First-principles data

Mn₆AlP₄ (P-6m2, No. 187)
functional: r2SCAN
logarithmic derivative of the magnetic moment with respect to volume: 1.55
K: 112 GPa

Sc₂NbGa₃ (Cmmm, No. 65)
functional: r2SCAN
logarithmic derivative of the magnetic moment with respect to volume: 4.31
K: 101 GPa